cubic TiCu3LiS4 (space group No. 215) | PBEsol | conventional cell volume (Z = 1): 158.6 Å³
rhombohedral Bi4Se3S3 (space group No. 160) | r2SCAN+D4 | conventional cell volume (hexagonal axes, 30 atoms): 833.7 Å³
cubic NiFe (space group No. 221) | EAM (force field) | conventional cell volume (2 atoms): 21.66 Å³
orthorhombic NiCr4 (space group No. 69) | r2SCAN | conventional cell volume (Z = 4): 222.6 Å³ | volume per atom: 11.13 Å³
tetragonal SnTa2 (space group No. 139) | MS-B86bl | conventional cell volume: 112.7 Å³ | number of formula units Z: 2
BaSnTi2O7 (space group Imma) | SevenNet-0 (machine-learned potential) | conventional cell volume: 564.4 Å³ | number of formula units Z: 4
tetragonal Cd2SiTe4 (space group No. 121) | HSE06 | conventional cell volume (Z = 2): 490.1 Å³
triclinic C7H5N3S6 (space group No. 2) | rVV10 | conventional cell volume: 571.9 Å³ | number of atoms in the cell: 42